{"compound": "orthorhombic Y3Ga", "space_group": "Immm, no. 71", "method": "r²SCAN", "Ga-site V_zz [×10²¹ V/m²]": -0.43, "η_Q(Ga)": 0.79, "magnitude of the Ga quadrupole coupling constant [MHz]": 1.77, "highest zero-field quadrupole resonance frequency of the Ga nuclei [MHz]": 0.973}